At the r2SCAN+rVV10 level, orthorhombic Co2Si (001) on a cubic K3OI (100) substrate shows a minimum interfacial distance of 1.71 Å and a dipole potential step across the interface of 4.15 eV.